Au2 Ba1 Br8 [I422]; r²SCAN+rVV10; mean Bader basin volume (Ba): 27.2 Å³; mean Bader basin volume (Au): 22.3 Å³; mean Bader basin volume (Br): 34.7 Å³
Bi1 Cd1 Ir1 O6 [P-31c]; r²SCAN; mean Bader basin volume (Bi): 14.7 Å³; mean Bader basin volume (Cd): 14.8 Å³; mean Bader basin volume (Ir): 10.8 Å³; mean Bader basin volume (O): 13.1 Å³